Simulation summary

Calculations on the neutral V_Ga defect in CuPt-ordered GaAs₀.₅P₀.₅ (site 3a at 0 0 0, Ga-rich) with DFT-r2SCAN yield a defect formation energy without geometry optimisation of 4.25 eV.